Computed values

## Mg2ScNbO6 (P4/mmm)
SevenNet-0 (machine-learned potential) results
unit cell volume: 128.2 Å³
number of atoms in the cell: 10

## RhPt2Cu (Pmmm)
SevenNet-0 (machine-learned potential) results
unit cell volume (Z = 1): 57.97 Å³

## BaAg2S2 (P-3m1)
MACE-MPA-0 (machine-learned potential) results
unit cell volume (Z = 1): 124.0 Å³
volume per atom: 24.79 Å³

## MgAlON (Pca21)
r²SCAN results
unit cell volume (16 atoms): 177.8 Å³